First-principles data

With r2SCAN meta-GGA, we obtain for Y3Mg3Ir2Zn (P-62m, no. 189) (remark: metallic, and in good metals electrons carry most of the heat) a Pugh's ductility index (B/G) of 2.47, a speed of sound (longitudinal) of 4.31 km/s, a sound velocity v_T (shear mode) of 2.21 km/s, a mean sound speed of 2.48 km/s, a Θ_D of 267 K and a minimum lattice thermal conductivity of 0.64 W/(m K). With r2SCAN meta-GGA, we obtain for Ta8Nb (I4/mmm, no. 139) (remark: metallic, and in good metals electrons carry most of the heat) a Pugh's ductility index (B/G) of 3.20, a speed of sound (longitudinal) of 4.24 km/s, a sound velocity v_T (shear mode) of 1.99 km/s, a mean sound speed of 2.24 km/s, a Θ_D of 255 K and a minimum lattice thermal conductivity of 0.67 W/(m K). Calculations on LaSc3 (P-6m2, no. 187) with r2SCAN meta-GGA (remark: metallic, and in good metals electrons carry most of the heat) yield a Pugh's ductility index (B/G) of 2.10, a speed of sound (longitudinal) of 4.20 km/s, a sound velocity v_T (shear mode) of 2.27 km/s, a mean sound speed of 2.53 km/s, a Θ_D of 249 K and a minimum lattice thermal conductivity of 0.53 W/(m K). Calculations on CaY2Zn6 (P6/mmm) with r2SCAN meta-GGA (remark: metallic, and in good metals electrons carry most of the heat) yield a Pugh's ductility index (B/G) of 1.69, a speed of sound (longitudinal) of 4.55 km/s, a sound velocity v_T (shear mode) of 2.62 km/s, a mean sound speed of 2.91 km/s, a Θ_D of 317 K and a minimum lattice thermal conductivity of 0.73 W/(m K). With r2SCAN+rVV10, we obtain for HgZnSeS (R3m, no. 160) a Pugh's ductility index (B/G) of 3.28, a speed of sound (longitudinal) of 3.72 km/s, a sound velocity v_T (shear mode) of 1.73 km/s, a mean sound speed of 1.95 km/s, a Θ_D of 202 K and a minimum lattice thermal conductivity of 0.48 W/(m K). With r2SCAN meta-GGA, we obtain for FeNi4Cu2 (C2/m, no. 12) (remark: metallic, and in good metals electrons carry most of the heat) a Pugh's ductility index (B/G) of 2.44, a speed of sound (longitudinal) of 5.78 km/s, a sound velocity v_T (shear mode) of 2.97 km/s, a mean sound speed of 3.33 km/s, a Θ_D of 446 K and a minimum lattice thermal conductivity of 1.3 W/(m K). Calculations on potassium plumbite (K2PbO2) (P-1, no. 2) with r2SCAN meta-GGA yield a Pugh's ductility index (B/G) of 1.83, a speed of sound (longitudinal) of 2.99 km/s, a sound velocity v_T (shear mode) of 1.68 km/s, a mean sound speed of 1.87 km/s, a Θ_D of 197 K and a minimum lattice thermal conductivity of 0.44 W/(m K). Calculations on GdCu2 (Imma, no. 74) with r2SCAN meta-GGA (remark: metallic, and in good metals electrons carry most of the heat) yield a Pugh's ductility index (B/G) of 4.08, a speed of sound (longitudinal) of 3.56 km/s, a sound velocity v_T (shear mode) of 1.53 km/s, a mean sound speed of 1.73 km/s, a Θ_D of 197 K and a minimum lattice thermal conductivity of 0.54 W/(m K). In experiments on it, the Debye temperature is 198 K (polycrystal, calorimetric).